Ba2SrV6O15 (C2, No. 5) by PBE+U → unit cell volume (Z = 2) 604.3 Å³
RuNiCu2Al4 (Pmmm, No. 47) by PET-OMat-S (machine-learned potential) → unit cell volume (Z = 1) 104.0 Å³
Mg6Sn5Bi (Immm) by r2SCAN → unit cell volume 576.5 Å³, number of formula units Z 2
LaAg3O4 (Pm-3n, No. 223) by PBEsol → unit cell volume 223.3 Å³, number of formula units Z 2
Rb3AgO (P63/mmc) by HSE06 → unit cell volume (10 atoms) 398.0 Å³
silica (I-4, No. 82) by PBEsol → unit cell volume (24 atoms) 388.1 Å³
36R-zinc sulfide by PBEsol → unit cell volume (hexagonal axes) 1379 Å³, number of atoms in the cell 72
Cu2GaAlS4 (I-42m, No. 121) by r2SCAN → unit cell volume 294.9 Å³, number of formula units Z 2
CdZn4Se5 (I-4m2, No. 119) by LDA → unit cell volume (20 atoms) 454.9 Å³
Cd6S5Se (P1) by PET-MAD-S 1.6 (machine-learned potential) → unit cell volume (Z = 1) 310.7 Å³
antimony trifluoride (Ama2, No. 40) by HSE06+D3 → unit cell volume (Z = 4) 259.7 Å³
Ti2VFe (P4/mmm, No. 123) by r2SCAN → unit cell volume (Z = 1) 57.28 Å³, volume per atom 14.32 Å³
Ni8Ir2Ga (C2/m, No. 12) by r2SCAN → unit cell volume (Z = 2) 253.2 Å³
Fe7Ir (I4/mmm, No. 139) by SevenNet-0 (machine-learned potential) → unit cell volume 197.5 Å³, number of atoms in the cell 16, volume per atom 12.35 Å³
ScAl3C3 (P63/mmc) by PET-MAD-S 1.6 (machine-learned potential) → unit cell volume (14 atoms) 162.6 Å³
NbPtGe (Pnma, No. 62) by PBEsol → unit cell volume 188.9 Å³, number of formula units Z 4
Cd2TiSnO6 (R3, No. 146) by PET-MAD-S 1.6 (machine-learned potential) → unit cell volume (hexagonal axes) 372.2 Å³, number of formula units Z 3
La4SnSe3 (I4/mmm, No. 139) by HSE06 → unit cell volume 481.3 Å³, number of atoms in the cell 16
Nd2Cu2Cd (Cmmm, No. 65) by r2SCAN → unit cell volume 229.4 Å³, number of formula units Z 2
RuNi (P4/mmm, No. 123) by PET-OMAD-S (machine-learned potential) → unit cell volume 23.87 Å³, number of atoms in the cell 2, volume per atom 11.93 Å³
CuNi2Au3Ag3In6 (R3, No. 146) by PBEsol → unit cell volume (hexagonal axes, 45 atoms) 843.9 Å³
La3SmN4 (Pm-3m) by MACE-MPA-0 (machine-learned potential) → unit cell volume 144.7 Å³, number of formula units Z 1
TiNb2Cu (P4mm) by PET-OMat-S (machine-learned potential) → unit cell volume (Z = 1) 65.96 Å³, volume per atom 16.49 Å³
InAlAsBi (Pmm2, No. 25) by PBEsol → unit cell volume 119.2 Å³, number of formula units Z 1